Calculations on Cs2Na2HfTe4 (space group C222, #21) with DFT-r2SCAN yield a harmonic average of the effective mass of holes over crystal directions of 0.989 m_e.